DFT results

ZrCu5 (F-43m) by r2SCAN => formation energy -0.14 eV/atom
cubic Tl3NbSe4 (I-43m, no. 217) by r2SCAN+rVV10 => highest phonon frequency 322 cm-1, highest longitudinal phonon frequency at gamma 322 cm-1, mean phonon frequency 102 cm-1, Debye temperature of the mean phonon frequency 196 K, widest phonon gap 132 cm-1, zero point energy 19.0 meV/atom
a-Ge3Si3Se4 by r2SCAN+rVV10 (remark: a learned potential made the glass; this method failed its lab check; its conductivities tend to be low) => Allen-Feldman thermal conductivity (600 K) 0.219 W/(m K)
cubic perovskite rubidium lead trichloride (Pm-3m, no. 221) by r2SCAN + spin-orbit coupling => undoped Seebeck coefficient (600 K) 72 μV/K, undoped Seebeck coefficient (900 K) 52 μV/K
monoclinic TlAgFeCl5 (C2/c, no. 15) by HSE06 => sizes of the largest moments within atomic spheres (Fe) 3.92 μB, sizes of the largest moments within atomic spheres (Cl) 0.14 μB
Hf2TiRhIr2BiSb2 (I-4m2) by r2SCAN => formation energy -0.88 eV/atom
sulvanite Cu3NbTe4 (P-43m, no. 215), F replacing Te (FTe) by r2SCAN+rVV10 with HSE06 band edges (remark: further charges may be stable) => transition level above valence band (+1/0) 1.23 eV, transition level below conduction band (+1/0) 0.30 eV
CaCu3Fe2Sb2O12 (Pn-3) by r2SCAN+U => bulk over shear modulus 1.98, longitudinal sound speed 7.46 km/s, transverse sound speed 4.10 km/s, mean sound speed 4.57 km/s, Debye temperature 619 K, minimum lattice thermal conductivity 1.8 W/(m K)
orthorhombic NaCuF4 (Cmc21, no. 36) by HSE06 => calculated band gap 3.62 eV
V2WO8 (Cm) by r2SCAN => strongest infrared line 736 cm-1, strongest infrared line's intensity 3271 km/mol, total infrared intensity 23270 km/mol, highest polar longitudinal frequency 1081 cm-1
hexagonal La6PtSn2 (P-62m, no. 189) by r2SCAN => elastic constant (C11) 73.2 GPa, elastic constant (C12) 36.8 GPa, elastic constant (C13) 37.0 GPa, elastic constant (C33) 69.3 GPa, elastic constant (C44) 23.3 GPa
trigonal SrMnPtO6 (P312, no. 149) by r2SCAN => quadrupole coupling size (Mn) 5.31 MHz, highest NQR line (Mn) 1.59 MHz, field gradient Vzz (O) 8.10 ×10²¹ V/m², field gradient's asymmetry (O) 0.75, quadrupole coupling size (O) 5.02 MHz, highest NQR line (O) 1.38 MHz